DFT results

Formula	Symmetry	Theory	Vibrational entropy (50 K) [J/(mol K)]	Vibrational entropy (100 K) [J/(mol K)]	Vibrational entropy (200 K) [J/(mol K)]	Vibrational entropy (298 K) [J/(mol K)]	Vibrational entropy (600 K) [J/(mol K)]	Vibrational entropy (1000 K) [J/(mol K)]
Cr4SnSe8	F-43m, cubic	DFT (r2SCAN)	46	147	320	437	656	820
CoIrF6	R-3	r2SCAN+U	16.0	52.8	127.2	187.2	312.0	410.4
L12 TiPd3	-	DFT (r2SCAN)	10.8	43.6	98.8	135.6	203.6	254.0
Gd3NCl6	P-1, triclinic	DFT (r2SCAN)	48	131	261	349	515	641